Simulation summary

LiSr2Ge3 (space group Pnnm); GGA-PBEsol; unit cell volume 589.4 Å³; number of atoms in the cell 24; volume per atom 24.56 Å³
PtSeTe (space group P3m1); optB88-vdW; unit cell volume (3 atoms) 72.72 Å³